DFT results

| Compound | Symmetry | Theory | Result |
|---|---|---|---|
| Zn4SSe2Te | R3m, No. 160 | r2SCAN | unit cell volume (hexagonal axes) 559.7 Å³; number of formula units Z 3; volume per atom 23.32 Å³ |
| Au3Ag2Sn | C2/m, No. 12 | AM05 | unit cell volume 213.7 Å³; number of formula units Z 2 |